Simulation summary

[DFT (r2SCAN)] P1 Pd7 (space group Aea2): ω_p = 2.69 eV, rms electron group velocity at E_F = 2.78 ×10⁵ m/s, ρ·λ = 21.1 ×10⁻¹⁶ Ω m², smallest intraband plasma frequency = 2.04 eV, ħω_p (max) = 3.00 eV, ρλ product along the best axis = 17.2 ×10⁻¹⁶ Ω m²
[r2SCAN + spin-orbit coupling] Ag1 F1 Se1 Sn1 (space group P4/nmm), hole-type charge carriers (remark: The undoped crystal's own electrons and holes change the coefficient by 10 μV/K or more up to 10¹⁸ per cm³ at 900 K, and the second set's often at heavier doping and lower temperature too. Those values hang on the gap, and on giving electrons and holes the same relaxation time. r2SCAN usually makes a gap too narrow. HSE06 gives these bands a gap of 1.60 eV): absolute Seebeck coefficient S(T = 300 K) at doping level N = 1e+18 cm⁻³ = 651 μV K⁻¹, absolute Seebeck coefficient S(T = 300 K) at doping level N = 1e+19 cm⁻³ = 453 μV K⁻¹, absolute Seebeck coefficient S(T = 300 K) at doping level N = 1e+20 cm⁻³ = 255 μV K⁻¹, absolute Seebeck coefficient S(T = 300 K) at doping level N = 1e+21 cm⁻³ = 71 μV K⁻¹